First-principles data

## orthorhombic NiSc (space group Cmcm)
r2SCAN results
width of the hyperbolic region: 0.00 eV
average interband contribution to Im(ε) in the 800–2500 nm range: 32

## monoclinic ZnGaInO₄ (space group P2/m), W atom occupying an In lattice site next to a Ga-on-Zn antisite defect (W_In–Ga_Zn), modeled as an ordered alloy
PBE0 results
remark: Ga_Zn–W_In(+4) may not be converged; W_In(+3) may not be converged
E_bind ((Ga_Zn-W_In)⁴⁺ from Ga_Zn⁺ + W_In³⁺, positive = bound): -0.73 eV

## trigonal Pb₂V₃TiGe₂ (space group P3m1)
r2SCAN results
magnetization M: 0.50 Bohr magnetons per atom

## tetragonal AuIr₂Zr₂ (space group P4/mbm), Ir-193 Moessbauer spectrometry
r2SCAN results
Ir IS vs. Ir metal: 1.60 mm/s

## rhombohedral La₂GeI₂ (space group R3̄m)
r²SCAN+rVV10 results
energy separation between the two highest valence bands: 0.00 eV

## RbNa3(NO3)4 (space group R32)
r2SCAN results
DOS effective mass m_d* of the conduction band: 2.8 m_0
conduction-band effective DOS at 300 K: 1.2e+20 per cm³
CB1–CB2 separation: 0.34 eV
m*_DOS,h: 29 m_0
N_v at 300 K: 3.9e+21 per cm³
energy separation between the two highest valence bands: 0.29 eV

## cubic Be₃ZnSe₄ (space group P4̄3m), Al atom occupying a Be lattice site (Al_Be)
r²SCAN with HSE06 band edges results
N_unpaired (q = +1): 0.00
N_unpaired (q = 0): 1
N_unpaired (q = -1): 0.00

## Ga₅Ge₁₀Se₈₅ glass
r²SCAN+rVV10 results
remark: a learned potential made the glass
harmonic phonon specific heat at 100 K: 0.225 J g⁻¹ K⁻¹
harmonic phonon specific heat at 150 K: 0.266 J g⁻¹ K⁻¹
harmonic phonon specific heat at 200 K: 0.287 J g⁻¹ K⁻¹
harmonic phonon specific heat at 250 K: 0.298 J g⁻¹ K⁻¹
harmonic phonon specific heat at 300 K: 0.304 J g⁻¹ K⁻¹
harmonic phonon specific heat at 400 K: 0.311 J g⁻¹ K⁻¹

## orthorhombic Al₁₁Y₃ (space group Immm)
r2SCAN results
density of states at the Fermi level: 0.29 per eV per atom

## tetragonal perovskite HfSrO₃
r2SCAN results
m_h* (ab plane): 3.0 m_0
hole effective mass along the c axis: 1.7 m_0

## CaNi4P2 (space group P42/mnm)
r2SCAN results
ρλ figure of merit along the worst transport axis: 15.8 ×10⁻¹⁶ Ω m²

## monoclinic HfAgTlSe₂S (space group P2₁/m)
r²SCAN+rVV10 results
⟨q_Bader⟩(Tl): 0.63 e
⟨q_Bader⟩(Ag): 0.18 e
⟨q_Bader⟩(Hf): 2.14 e
⟨q_Bader⟩(Se): -0.88 e
⟨q_Bader⟩(S): -1.19 e